DFT results

Q: What does rev-vdW-DF2 give for CuSnO2 (space group P4mm)?
A: The conventional cell volume (4 atoms) is 63.62 Å³.

Task: estimate the DFT (PBEsol) result for body-centered cubic rubidium.
Answer: unit cell volume 172.1 Å³ and number of atoms in the cell 2

Task: estimate the DFT (PBE) result for Sr6N2BiSb (space group Fm-3m, cubic).
Answer: unit-cell volume (40 atoms) 1148 Å³ and volume per atom 28.71 Å³

Q: What does DFT (r2SCAN) give for BaAgGa3 (space group I4mm)?
A: The volume of the conventional unit cell is 230.0 Å³, the number of atoms in the cell is 10 and the volume per atom is 23.00 Å³.

Task: estimate the WC result for copper gallium sulfide (CuGaS2) (space group Pmm2, orthorhombic).
Answer: unit cell volume 74.22 Å³ and number of formula units Z 1

Task: estimate the r2SCAN+rVV10 result for CsGaAs4 (space group Pnma, orthorhombic).
Answer: volume of the unit cell (Z = 4) 659.5 Å³

Q: What does DFT (r2SCAN) give for TaNiB (space group Cmcm, orthorhombic)?
A: The volume of the conventional unit cell is 131.8 Å³ and the number of formula units Z is 4.

Task: estimate the hybrid DFT (HSE06) result for Ni3CoO4 (space group I4/mmm, tetragonal).
Answer: unit cell volume 147.7 Å³, number of formula units Z 2 and volume per atom 9.230 Å³